Crystal  Symmetry  System  Theory  Remark  Seebeck coefficient S at T = 900 K and doping concentration 1e+18 cm⁻³ [μV/K]  Seebeck coefficient S at T = 900 K and doping concentration 1e+19 cm⁻³ [μV/K]  Seebeck coefficient S at T = 900 K and doping concentration 1e+20 cm⁻³ [μV/K]  Seebeck coefficient S at T = 900 K and doping concentration 1e+21 cm⁻³ [μV/K]
BaSi2B2O8  Pnma  holes  HSE06+SOC  The holes are so heavy that they may hop rather than move in bands, which the calculation assumes  821  622  424  223
tetragonal NdVO4  -  holes  r2SCAN+SOC  -  887  688  490  292
rhombohedral TlDyTe2  R-3m, #166  n-type carriers  r2SCAN+SOC  The undoped crystal's own electrons and holes change the coefficient by 10 μV/K or more up to 10¹⁸ per cm³ at 600 K and up to 10¹⁹ at 900 K, and the second set's often at heavier doping and lower temperature too. Those values hang on the gap, and on giving electrons and holes the same relaxation time. r2SCAN usually makes a gap too narrow. In the DFT code and without spin-orbit coupling, HSE06 gives these bands a gap of 0.95 eV  -42  -477  -328  -135